DFT results

Task: estimate the r²SCAN+rVV10 result for hexagonal GeSb2Te4 (R-3m).
Answer: atomic volume 31.0 Å^3/atom

Task: estimate the r²SCAN+U result for NiPd2F8 (C2/m).
Answer: effective mass of holes along c* 2.0 m0, hole effective mass along a 11 m0 and hole effective mass along b 21 m0

Q: What does r²SCAN+SOC give for ScTiSnN (11-20) (P63mc) (7.9 Å thick film)?
A: The work function φ is 3.40 eV.

Q: What does r²SCAN + SOC give for electrons in the conduction band of Pb2ZrTiO6 (PZT 50/50) (R3m)?
A: The maximum S²σ/τ at 300 K is 20 ×10¹⁰ W/(m K² s), the maximum S²σ/τ at 600 K is 44 ×10¹⁰ W/(m K² s) and the maximum S²σ/τ at 900 K is 55 ×10¹⁰ W/(m K² s).

Task: estimate the hybrid DFT (HSE06) result for an Y substitutional on Ca (Y_Ca) in insoluble anhydrite (calcium sulfate).
Answer: (-/+) transition level above the valence band 5.48 eV, (-/+) transition level below the conduction band 2.61 eV, (3-/-) transition level above the valence band 6.28 eV and (3-/-) transition level below the conduction band 1.81 eV

Task: estimate the DFT (r2SCAN) result for La10Ga3As3 (P-62m).
Answer: Ga 4p orbital occupancy per atom 2.2, occupied Ga 4p band center relative to the Fermi level -0.95 eV, As 4s orbital occupancy per atom 1.5, occupied As 4s band center relative to the Fermi level -10.54 eV, As 4p orbital occupancy per atom 3.7 and occupied As 4p band center relative to the Fermi level -2.73 eV

Task: estimate the DFT (PBEsol) result for Er2SbO2 (I4/mmm).
Answer: near-EF spin polarization -94.30 % and largest local magnetic moment (spin contribution) 2.740 Bohr magnetons

Q: What does DFT (r2SCAN) give for Nd2Cu(SO4)2(TeO3)2 (P-1)?
A: The highest phonon frequency ω_max is 1246 cm^-1, the zone-center wavenumber νLO of the highest longitudinal mode is 1246 cm^-1, the mean phonon frequency is 419 cm^-1, the first-moment Debye temperature is 804 K, the largest phonon band gap is 211 cm^-1 and the phonon zero-point energy EZP is 77.9 meV/atom.

Q: What does DFT (r2SCAN) give for GdFe2Ge2 (I4/mmm)?
A: The incompressibility is 112 GPa.

Q: What does DFT (r2SCAN) give for YFeSn3 (Cmmm)?
A: The total magnetic moment per atom is 0.00 μB/atom.

Task: estimate the HSE06 + SOC result for electrons in the conduction band of SrCaMgF6 (P-31c).
Answer: absolute Seebeck coefficient S(T = 600 K) at doping level N = 1e+18 cm⁻³ -506 μV K⁻¹, absolute Seebeck coefficient S(T = 600 K) at doping level N = 1e+19 cm⁻³ -310 μV K⁻¹ and absolute Seebeck coefficient S(T = 600 K) at doping level N = 1e+20 cm⁻³ -136 μV K⁻¹

Task: estimate the HISS+SOC result for Ba4P2S (Cmce).
Answer: directional harmonic mean hole mass ⟨1/mh*⟩⁻¹ 0.637 m0 and largest normal-mode wavenumber at the simulation cell's Brillouin-zone center 296.3 cm^-1